Calculations on Mg₃NbAu₄ (space group P4/mmm) with LDA yield a volume of the unit cell of 133.3 Å³ and a number of atoms in the cell of 8.
Calculations on Pd7Si (space group Fm-3m) with PET-OMat-S (machine-learned potential) yield a volume of the unit cell (32 atoms) of 478.1 Å³.
Calculations on TlFe₂S₃ (space group Cmcm) with r2SCAN yield a volume of the unit cell (Z = 4) of 545.8 Å³.
With r2SCAN, we obtain for γ′-Fe₄C (remark: doubtful) a volume of the unit cell of 55.21 Å³ and a number of atoms in the cell of 5.